Compound & Symmetry & Case & Theory & Remark & Result \\
\hline
a-Al$_{22.6}$Zr$_{11.5}$Hf$_3$O$_{62.9}$ & - & - & r2SCAN+rVV10 & a learned potential made the glass & high-frequency dielectric constant ε$_∞$ 3.61; ε$_{static}$ 14.0 \\
MgAgGa$_4$ & F$\bar{4}$3m, no. 216 & - & r²SCAN & - & shortest Ga–Ga bond length 2.69 Å; Ag–Ga nearest-neighbor distance 3.16 Å; Mg–Ga nearest-neighbor distance 3.16 Å \\
epsilon-Cu$_{15}$Si$_4$ & - & - & r²SCAN & - & F$_{vib}$(50 K) 34 meV atom⁻¹; F$_{vib}$(100 K) 31 meV atom⁻¹; F$_{vib}$(200 K) 14 meV atom⁻¹; F$_{vib}$(298 K) -14 meV atom⁻¹; F$_{vib}$(600 K) -141 meV atom⁻¹; F$_{vib}$(1000 K) -369 meV atom⁻¹ \\
C$_2$H$_{12}$N$_6$O$_8$S$_2$Zn & I$\bar{4}$2d, no. 122 & - & r2SCAN+rVV10 & - & main component V$_{zz}$ of the EFG tensor at Zn 5.22 ×10²¹ V/m²; asymmetry parameter of the electric field gradient at Zn 0.00; absolute value of eQV_zz/h at the zinc nucleus 15.4 MHz; max. NQR freq. (Zn) 4.62 MHz; main component V$_{zz}$ of the EFG tensor at C 2.78 ×10²¹ V/m²; asymmetry parameter of the electric field gradient at C 0.02 \\
Zr$_2$MoN$_2$ & P4/nmm, no. 129 & (001) surface & GGA-PBEsol & - & surface formation energy 1.47 J/m^2 \\
Cu$_2$MgTiS$_4$ & I$\bar{4}$2m, no. 121 & vacant S site (Va$_{S}$), in the growth that favours it most & r2SCAN with HSE06 band edges & - & formation energy at the VBM for charge state +2 1.86 eV; formation energy at the VBM for charge state +1 2.23 eV; formation energy at the VBM for charge state 0 3.70 eV; formation energy at the VBM for charge state -1 5.43 eV \\
K4CrPu3S8 & R-3m & - & r2SCAN+rVV10 shifted to the HSE06 gap & - & theoretical onset energy in excess of the band gap E$_g$ 0.24 eV; direct absorption onset at α = 10 μm⁻¹ 1.96 eV; 589 nm absorption coefficient due to k-conserving transitions 28 per μm; ideal solar cell efficiency for a 0.5 μm thick absorber with direct absorption only 24.6 % \\
Ho2CuB4O10 & P21/c & - & r²SCAN & - & F$_{vib}$(50 K) 102 meV atom⁻¹; F$_{vib}$(100 K) 101 meV atom⁻¹; F$_{vib}$(200 K) 96 meV atom⁻¹; F$_{vib}$(298 K) 85 meV atom⁻¹; F$_{vib}$(600 K) 24 meV atom⁻¹; F$_{vib}$(1000 K) -107 meV atom⁻¹ \\
AuSn$_5$Sb$_4$ & I4/mmm, no. 139 & - & optB88-vdW & doubtful: it includes the strain energy of another functional's geometry & heat of formation 0.08 eV/atom \\
LiPaCl$_6$ & C2/m, no. 12 & - & HSE & - & theoretical E$_g$ (direct) 4.10 eV; theoretical E$_g$ (with SOC) 3.92 eV; theoretical direct gap E$_g$,dir with spin-orbit coupling included 3.94 eV \\
SnHgZn$_3$S$_3$Te$_2$ & Cm, no. 8 & - & r²SCAN & - & lowest ω$_{opt}$(Γ) (< 0 if imaginary) 19.42 cm-1 \\
Ba$_2$LuFeO$_6$ & Fm$\bar{3}$m, no. 225 & - & r2SCAN+U & - & heat of formation -2.72 eV/atom \\
CsEr$_2$Cu$_3$Se$_5$ & Cmcm, no. 63 & - & r²SCAN & - & conduction-band effective mass 0.57 m₀ \\
TaPd$_5$P & P4/mmm, no. 123 & - & r²SCAN & - & D(E$_F$) with spin-orbit interaction 0.60 per eV per atom \\
Rb$_2$CaZn$_3$F$_{12}$ & R$\bar{3}$m, no. 166 & - & r²SCAN & - & avg. spin mag. moment per Zn (own + induced) 0.51 μ_B \\
AgZnVO$_4$ & I$\bar{4}$, no. 82 & vacant Ag site (Va$_{Ag}$) & r2SCAN with HSE06 band edges & further charges may be stable & acceptor ionization energy (0/-1) 1.23 eV; (0/-1) thermodynamic transition level below the conduction band edge 2.53 eV \\